Computed values

| formula | space group | system | theory | remark | result |
|---|---|---|---|---|---|
| cristobalite-type BAsO<sub>4</sub> | I-4 | at 3 GPa | GGA-PBE | - | effective mass of electrons 0.69 mₑ |
| Sc2Zr3Sn3 | P63/mcm | - | r²SCAN | the magnetic order is undecided | max. atomic moment 0.18 μB; saturation magnetization 0.00 T; Fermi-level spin polarization magnitude 0.0 %; ferromagnetic stabilization energy relative to the lowest competing magnetic order -3.2 meV per magnetic atom |
| AgSb | P-6m2 | - | PBE+D3 | - | mean density of states in a window of roughly ±0.2 eV centred on E<sub>F</sub> 0.397 states/eV per atom; average electron speed at the Fermi level 11.55 10⁵ m/s |
| WSe2, doped with 10^19.8 cm⁻³ Zr, grown at 1100 °C with anion share 0.76 | - | - | VASP (PBEsol) | - | acceptor ionization energy E<sub>A</sub> 0.169 eV; log₁₀ solid solubility (cm⁻³) 18.56; supersaturation of the dopant 0.453 eV |
| K<sub>2</sub>LiSb | Cmcm | - | an optimally tuned hybrid with spin-orbit coupling | - | calculated E<sub>g</sub> 1.91 eV |
| BiTlSe<sub>2</sub> | R-3m | - | GGA-PBEsol | - | lowest optical phonon frequency at Γ (imaginary shown as negative) 45.51 cm^-1 |
| GdAgPb<sub>6</sub> | Fm-3m | - | r²SCAN | - | max. atomic moment 7.24 μB; saturation magnetization 0.00 T; Fermi-level spin polarization magnitude 0.0 %; ferromagnetic stabilization energy relative to the lowest competing magnetic order -47 meV per magnetic atom |
| KY(SeO<sub>3</sub>)<sub>2</sub> | Pnma | - | r²SCAN | - | enthalpy of formation -1.94 eV/atom |